DFT results

HSE run on PdPt3 in I4/mmm, on the lattice of PdCu3 finished: computed bandgap energy = 0.00 eV
MS-PBEl run on trigonal Ge2MoTi3 in P-3m1 finished: computed bandgap energy = 0.00 eV
HSE run on monoclinic MnNaO6WY in P21 finished: computed bandgap energy = 3.45 eV
r²SCAN run on Ba2YMgSb3 in P63/mmc finished: computed bandgap energy = 0.34 eV
HSE run on monoclinic AlCd4InSi2Sr2 in C2 finished: computed bandgap energy = 0.00 eV
mBEEF run on tetragonal Au3Ba2O6Y in P4/mmm, on the lattice of YBa2Cu3O6 finished: computed bandgap energy = 0.00 eV
HSE06+D3 run on Al2GeS in I-42d finished: computed bandgap energy = 1.69 eV
r²SCAN run on Ta3W13 in Amm2 finished: computed bandgap energy = 0.00 eV